With r2SCAN+rVV10, we obtain for Bi₄Pt₃PdBa₂ in P4̄m2, no. 115 a wavelength (dip in reflectance) of 490 nm and a reflectance (dip in reflectance) of 38 %.
Calculations on LaSnOTe2 in P4/nmm with r2SCAN+rVV10 yield a wavelength (dip in reflectance) of 450 nm and a reflectance (dip in reflectance) of 28 %.
With DFT-r2SCAN, we obtain for GaWFe₂ in Fm3̄m, no. 225 a wavelength (dip in reflectance) of 480 nm and a reflectance (dip in reflectance) of 51 %.
Calculations on Zn₆PdTi in P4/mmm, no. 123 with DFT-r2SCAN yield a wavelength (dip in reflectance) of 630 nm and a reflectance (dip in reflectance) of 54 %.
With DFT-r2SCAN, we obtain for Pd₃Rh₂Ti₃ in P6̄2m, no. 189 a wavelength (dip in reflectance) of 540 nm and a reflectance (dip in reflectance) of 50 %.
With DFT-r2SCAN, we obtain for PtSn4-type Sn₄Ir a wavelength (dip in reflectance) of 630 nm and a reflectance (dip in reflectance) of 56 %.
With DFT-r2SCAN, we obtain for ScIr6Ga5 in Cmmm a wavelength (dip in reflectance) of 510 nm and a reflectance (dip in reflectance) of 42 %.
Calculations on AlAu₄Mg₂La in R3̄m, no. 166 with DFT-r2SCAN yield a wavelength (dip in reflectance) of 540 nm and a reflectance (dip in reflectance) of 62 %.
Calculations on Nb3Al3C in Fd-3m with DFT-r2SCAN yield a wavelength (dip in reflectance) of 430 nm and a reflectance (dip in reflectance) of 45 %.
With DFT-r2SCAN, we obtain for Zn₄Pd₂La₃ in C2/m, no. 12 a wavelength (dip in reflectance) of 410 nm and a reflectance (dip in reflectance) of 40 %.
Calculations on Pt₄TiCa₂Ge₃ in P4̄m2, no. 115 with DFT-r2SCAN yield a wavelength (dip in reflectance) of 670 nm and a reflectance (dip in reflectance) of 46 %.
Calculations on Sn₂Pd₂Sr in I4/mmm, no. 139 with DFT-r2SCAN yield a wavelength (dip in reflectance) of 470 nm and a reflectance (dip in reflectance) of 34 %.